r²SCAN run on tetragonal Cr₃FePd₁₂ (P4/mmm) finished: shortest Fe–Pd distance = 2.71 Å, nearest-neighbour spacing d(Pd–Pd) = 2.71 Å, shortest Cr–Pd distance = 2.75 Å
r²SCAN run on rhombohedral AlNb₃(AsO₄)₆ (R3) finished: shortest As–O distance = 1.64 Å, shortest Al–O distance = 1.89 Å, shortest Nb–O distance = 1.94 Å
r²SCAN run on rhombohedral Y₃Mg₇Cu₂ (R3̄m) finished: shortest Mg–Cu distance = 2.66 Å, nearest-neighbour spacing d(Mg–Mg) = 2.93 Å, shortest Y–Cu distance = 3.41 Å, shortest Y–Mg distance = 3.47 Å
r²SCAN run on triclinic Ag₂PdSnF₈ (P1̄) finished: shortest Pd–F distance = 1.95 Å, shortest Sn–F distance = 1.95 Å, shortest Ag–F distance = 2.34 Å
r²SCAN run on SrGa2Si2O8 (C2/c) finished: shortest Si–O distance = 1.61 Å, shortest Ga–O distance = 1.80 Å, shortest Sr–O distance = 2.44 Å
r²SCAN run on half-Heusler URhSb finished: shortest Rh–Sb distance = 2.84 Å, shortest U–Rh distance = 2.84 Å
r²SCAN run on Cs2NaMn(CN)6 (P21/c) finished: shortest C–N distance = 1.16 Å, shortest Mn–C distance = 1.96 Å, shortest Na–N distance = 2.45 Å, shortest Cs–N distance = 3.27 Å
r²SCAN run on Mg5Rh4In (P4/mmm) finished: shortest Mg–Rh distance = 2.64 Å, shortest Mg–In distance = 3.10 Å
r2SCAN+rVV10 run on monoclinic GeBr₂F₁₀ (P2₁/c) finished: shortest Ge–F distance = 1.74 Å, shortest Br–F distance = 1.75 Å
r²SCAN run on monoclinic NaTlCaO₃ (P2₁/m) finished: shortest Tl–O distance = 2.20 Å, shortest Ca–O distance = 2.28 Å, shortest Na–O distance = 2.43 Å
r²SCAN run on orthorhombic Mg₅Ni₆In (Cmmm) finished: shortest Mg–Ni distance = 2.61 Å, shortest Ni–In distance = 2.64 Å
r²SCAN run on triclinic Cu₄(PO₄)₃ (P1̄) finished: shortest P–O distance = 1.51 Å, shortest Cu–O distance = 1.82 Å